First-principles data

Calculations on AlTaO4 (F-43m) with HSE06 yield a cell volume (Z = 4) of 564.6 Å³.

With AM05, we obtain for cubic Laves phase HfV2 a cell volume of 376.1 Å³ and a number of formula units Z of 8.

Calculations on K2NiF4-type Rb2ZnF4 (I4/mmm) with HSE06 yield a cell volume of 239.8 Å³ and a number of formula units Z of 2.

With EAM (force field), we obtain for PbPd3 (Pm-3m, #221) a cell volume (Z = 1) of 72.72 Å³ and a volume per atom of 18.18 Å³.

Calculations on Ag2AuCa4In (R-3m, #166) with r²SCAN yield a cell volume (hexagonal axes, Z = 3) of 608.2 Å³ and a volume per atom of 25.34 Å³.

With r²SCAN, we obtain for HfTiN (Cmmm) a cell volume of 165.4 Å³ and a number of formula units Z of 4.

Calculations on HfZrMoCu (P4mm) with HSE06 yield a cell volume of 72.02 Å³ and a number of atoms in the cell of 4.

With PBE, we obtain for Al8Ca2FePr3 (R3m, #160) a cell volume (hexagonal axes, 42 atoms) of 951.7 Å³.

With r²SCAN, we obtain for Ag4AuPd (C2/m, #12) a cell volume of 202.3 Å³ and a number of atoms in the cell of 12.

Calculations on C3TaTi3 (Cmcm, #63) with HSE06 yield a cell volume (Z = 4) of 320.9 Å³ and a volume per atom of 11.46 Å³.

With r²SCAN, we obtain for Sc3Zr (P21/m) a cell volume of 195.7 Å³, a number of formula units Z of 2 and a volume per atom of 24.46 Å³.

Calculations on H5IrSr2 (I4mm, #107) with N12-SX yield a cell volume of 222.0 Å³, a number of atoms in the cell of 16 and a volume per atom of 13.88 Å³.

With r²SCAN+rVV10, we obtain for H2O (Cmc21) a cell volume of 237.4 Å³ and a number of atoms in the cell of 24.

With PBEsol+D3(BJ), we obtain for Al2In2SSe3 (Pm, #6) a cell volume of 199.6 Å³ and a number of atoms in the cell of 8.

Calculations on La2ScTaO7 (Cmmm) with MACE-MPA-0 (machine-learned potential) yield a cell volume (Z = 2) of 319.0 Å³.

Calculations on CoCl2 (P-3m1) with LDA yield a cell volume of 54.59 Å³ and a number of formula units Z of 1.